{"formula": "RhNi2Ge", "sg": "P4/mmm", "xc": "r²SCAN", "number of electrons in occupied 3d states per Ni atom": 8.8, "centre of gravity of the occupied Ni 3d states with respect to the Fermi energy [eV]": -1.88, "number of electrons in occupied 4d states per Rh atom": 8.4, "centre of gravity of the occupied Rh 4d states with respect to the Fermi energy [eV]": -2.95, "number of electrons in occupied 4s states per Ge atom": 1.5, "centre of gravity of the occupied Ge 4s states with respect to the Fermi energy [eV]": -9.52}
{"formula": "Sr2AcPaO6", "sg": "P21/c", "xc": "r²SCAN", "number of electrons in occupied 5f states per Pa atom": 1.5, "occupied Pa 5f band center relative to the valence band maximum [eV]": -1.32, "number of electrons in occupied 2p states per O atom": 4.9, "occupied O 2p band center relative to the valence band maximum [eV]": -1.51}
{"formula": "Zn4RuNi5", "sg": "P4/mmm", "xc": "r²SCAN", "number of electrons in occupied 3d states per Ni atom": 9.0, "centre of gravity of the occupied Ni 3d states with respect to the Fermi energy [eV]": -1.82, "number of electrons in occupied 4d states per Ru atom": 7.3, "centre of gravity of the occupied Ru 4d states with respect to the Fermi energy [eV]": -3.26, "number of electrons in occupied 3d states per Zn atom": 10, "centre of gravity of the occupied Zn 3d states with respect to the Fermi energy [eV]": -7.47}
{"formula": "Sm(SO4)(OH)", "sg": "P21/c", "xc": "r²SCAN", "number of electrons in occupied 5d states per Sm atom": 1.1, "occupied Sm 5d band center relative to the valence band maximum [eV]": -3.34, "number of electrons in occupied 1s states per H atom": 0.3, "occupied H 1s band center relative to the valence band maximum [eV]": -4.70, "number of electrons in occupied 3p states per S atom": 1.2, "occupied S 3p band center relative to the valence band maximum [eV]": -6.11}
{"formula": "AgRh2Mg3", "sg": "Cmmm", "xc": "r²SCAN", "number of electrons in occupied 4d states per Rh atom": 8.9, "centre of gravity of the occupied Rh 4d states with respect to the Fermi energy [eV]": -1.94, "number of electrons in occupied 4d states per Ag atom": 9.9, "centre of gravity of the occupied Ag 4d states with respect to the Fermi energy [eV]": -5.55}
{"formula": "SnMnAgTe3", "sg": "P21/m", "xc": "r2SCAN+rVV10", "number of electrons in occupied 4d states per Ag atom": 9.9, "centre of gravity of the occupied Ag 4d states with respect to the Fermi energy [eV]": -4.47, "number of electrons in occupied 3d states per Mn atom": 5.4, "centre of gravity of the occupied Mn 3d states with respect to the Fermi energy [eV]": -3.49, "number of electrons in occupied 5s states per Sn atom": 1.9, "centre of gravity of the occupied Sn 5s states with respect to the Fermi energy [eV]": -6.26}
{"formula": "Ba4Fe2WMoO12", "sg": "C2", "xc": "r2SCAN+U", "number of electrons in occupied 5p states per Ba atom": 5.9, "occupied Ba 5p band center relative to the valence band maximum [eV]": -11.84, "number of electrons in occupied 3d states per Fe atom": 6.1, "occupied Fe 3d band center relative to the valence band maximum [eV]": -3.52, "number of electrons in occupied 5d states per W atom": 3.0, "occupied W 5d band center relative to the valence band maximum [eV]": -5.42}
{"formula": "Zn3CuLa3", "sg": "Imm2", "xc": "r²SCAN", "number of electrons in occupied 3d states per Zn atom": 9.9, "centre of gravity of the occupied Zn 3d states with respect to the Fermi energy [eV]": -7.28}